Calculations on ScGaO<sub>3</sub> (C2/m) with DD-RSH-CAM with spin-orbit coupling yield a computed difference between the lowest direct and fundamental band gaps (E<sub>dir</sub> − E<sub>g</sub>) in DD-RSH-CAM of 0.00 eV.

With DD-RSH-CAM with spin-orbit coupling, we obtain for Ba<sub>2</sub>MoO<sub>5</sub> (Pna2<sub>1</sub>) a computed difference between the lowest direct and fundamental band gaps (E<sub>dir</sub> − E<sub>g</sub>) in DD-RSH-CAM of 0.06 eV.

With DD-RSH-CAM with spin-orbit coupling, we obtain for AgNbRb2Se4 (Fddd) a computed difference between the lowest direct and fundamental band gaps (E<sub>dir</sub> − E<sub>g</sub>) in DD-RSH-CAM of 0.03 eV.

With DD-RSH-CAM with spin-orbit coupling, we obtain for LiBa2Al(CN2)4 (P212121) a computed difference between the lowest direct and fundamental band gaps (E<sub>dir</sub> − E<sub>g</sub>) in DD-RSH-CAM of 0.16 eV.